Calculated properties

When 4H-Ge (space group P63/mmc) is calculated with GGA-PBEsol, the volume of the conventional unit cell (8 atoms) is 182.5 Å³.
When LuCrO$_{4}$Cl (space group C2/m, #12) is calculated with r²SCAN, the volume of the conventional unit cell (Z = 4) is 429.8 Å³.
When Na$_{3}$LuV$_{2}$O$_{8}$ (sodium lutetium vanadium oxide) (space group P2$_{1}$/c, #14) is calculated with PBE+U, the volume of the conventional unit cell is 393.4 Å³ and the number of atoms in the cell is 28.
We ran MACE-MPA-0 (machine-learned potential) on VFeIrNi intermetallic (space group Pmmm, #47) and found that its volume of the conventional unit cell is 49.71 Å³ and its number of formula units Z is 1.
When PtPd (space group C2/m) is calculated with EAM (force field), the volume of the conventional unit cell (8 atoms) is 117.9 Å³.
When BaSrSeTe (space group R3m) is calculated with r²SCAN, the volume of the conventional unit cell (hexagonal axes) is 445.8 Å³ and the number of formula units Z is 3.
We ran HSE06 on Cu$_{4}$CdHgI$_{8}$ (copper cadmium mercury iodide) (space group Amm2, #38) and found that its volume of the conventional unit cell is 960.6 Å³, its number of formula units Z is 2 and its volume per atom is 34.31 Å³.
We ran r²SCAN on Cs$_{5}$Au$_{4}$Br (cesium gold bromide) (space group Immm, #71) and found that its volume of the conventional unit cell (20 atoms) is 966.4 Å³.
When Sr$_{6}$SbP$_{5}$ (space group P31m, #157) is calculated with BLYP, the volume of the conventional unit cell is 384.4 Å³ and the number of atoms in the cell is 12.
We ran vdW-DF2 on Mg$_{2}$AgCl$_{5}$ (magnesium silver chloride) (space group Cmcm, #63) and found that its volume of the conventional unit cell is 774.2 Å³ and its number of atoms in the cell is 32.
We ran r²SCAN+rVV10 on Na2LaBiS4 (space group I-4m2) and found that its volume of the conventional unit cell (16 atoms) is 382.6 Å³ and its volume per atom is 23.91 Å³.
We ran r²SCAN on DyPdSb (dysprosium palladium antimonide) (space group P6$_{3}$mc, #186) and found that its volume of the conventional unit cell (6 atoms) is 134.0 Å³ and its volume per atom is 22.34 Å³.
When Cs$_{2}$KRbAs$_{6}$ (cesium potassium rubidium arsenide) (space group Fmm2, #42) is calculated with r²SCAN, the volume of the conventional unit cell is 1500 Å³, the number of formula units Z is 4 and the volume per atom is 37.49 Å³.
We ran r²SCAN on LiAuF4 (space group P4/mcc) and found that its volume of the conventional unit cell (12 atoms) is 188.5 Å³.
We ran WC on Pb2SO (space group Pmma) and found that its volume of the conventional unit cell (Z = 2) is 172.1 Å³.
When VWAl (space group I4mm) is calculated with LDA, the volume of the conventional unit cell (Z = 2) is 85.69 Å³.
When Ru (space group Fm-3m) is calculated with GGA-PBE, the volume of the conventional unit cell is 55.11 Å³ and the number of atoms in the cell is 4.
We ran LDA on CaMoS$_{2}$Cl (space group I$\bar{4}$m2, #119) and found that its volume of the conventional unit cell (10 atoms) is 226.6 Å³ and its volume per atom is 22.66 Å³.
When Ti4CdC3 (space group P63/mmc) is calculated with PET-OMAD-S (machine-learned potential), the volume of the conventional unit cell (16 atoms) is 196.2 Å³ and the volume per atom is 12.26 Å³.
When ZrAgCu intermetallic (space group P$\bar{6}$m2, #187) is calculated with MS-PBEl, the volume of the conventional unit cell is 50.59 Å³ and the number of atoms in the cell is 3.
When Hf$_{5}$MoCo$_{4}$ intermetallic (space group P4/mmm, #123) is calculated with GGA-PBEsol, the volume of the conventional unit cell is 156.3 Å³, the number of atoms in the cell is 10 and the volume per atom is 15.63 Å³.
When In3B3N5P (space group P3m1) is calculated with r²SCAN+rVV10, the volume of the conventional unit cell (12 atoms) is 136.6 Å³.
When CrP (chromium phosphide) (space group P6$_{3}$/mmc, #194) is calculated with GGA-PBEsol, the volume of the conventional unit cell is 47.51 Å³ and the number of formula units Z is 2.
We ran HSE06+D3(BJ) on V$_{2}$TiMoS$_{8}$ (vanadium titanium molybdenum sulfide) (space group Pmm2, #25) and found that its volume of the conventional unit cell (12 atoms) is 200.1 Å³ and its volume per atom is 16.67 Å³.
We ran GGA-PBE on Heusler Co$_{2}$MnGe and found that its volume of the conventional unit cell (Z = 4) is 188.3 Å³ and its volume per atom is 11.77 Å³.
We ran r²SCAN+rVV10 on Gd$_{3}$CI$_{3}$ (space group P2$_{1}$/m, #11) and found that its volume of the conventional unit cell (Z = 2) is 401.2 Å³.
We ran SevenNet-l3i5 (machine-learned potential) on Co$_{2}$Pt$_{3}$Ni intermetallic (space group P1, #1) and found that its volume of the conventional unit cell (Z = 1) is 81.03 Å³.
We ran r²SCAN on BeAlB (beryllium aluminum boride) (space group F$\bar{4}$3m, #216) and found that its volume of the conventional unit cell (12 atoms) is 121.2 Å³.
We ran r²SCAN on Cu$_{2}$AuAg$_{6}$Sn$_{3}$ intermetallic (space group C2/m, #12) and found that its volume of the conventional unit cell (24 atoms) is 428.5 Å³.
We ran GGA-PBEsol on SrPt2Au3 (space group P6/mmm) and found that its volume of the conventional unit cell (6 atoms) is 118.5 Å³.
We ran GGA-PBEsol on SrHOBr (space group P6$_{3}$mc, #186) and found that its volume of the conventional unit cell is 156.0 Å³ and its number of formula units Z is 2.
When Sc$_{2}$GaN$_{3}$ (scandium gallium nitride) (space group I4/mmm, #139) is calculated with r²SCAN, the volume of the conventional unit cell is 130.8 Å³ and the number of formula units Z is 2.